DFT results

r2SCAN+rVV10, against HSE06's band edges predicts that C on N's site in HfZrN2IBr in P21/m has an acceptor-related emission peak energy of 1.87 eV and a classical barrier for nonradiative carrier capture of 2.59 eV.